Simulation summary

hexagonal MnRhP (P-62m) | r2SCAN meta-GGA | volume of the unit cell (Z = 3): 120.9 Å³